| crystal | functional | volume of the conventional unit cell (4 atoms) [Å³] |
|---|---|---|
| delta-SnAu | MS2 | 91.44 |